Calculated properties

r²SCAN gives MgHfZr₃N₅ (Cm) a unit cell volume (Z = 2) of 232.6 Å³. SevenNet-0 (machine-learned potential) predicts that PtCoNi (P3m1) has a volume of the unit cell (Z = 2) of 76.70 Å³.